Computed values

Calculations on C₁₀H₁₂N₂O₅ [P2₁, No. 4] with r2SCAN+rVV10 yield an average net Bader charge per C atom of 0.61 e, an average net Bader charge per H atom of 0.20 e, an average net Bader charge per O atom of -1.20 e and an average net Bader charge per N atom of -1.30 e.